Compound	Space group	Theory	C44 [GPa]	C55 [GPa]	C66 [GPa]
Zr2Ni2Zn	Immm	r²SCAN	40.6	45.6	79.6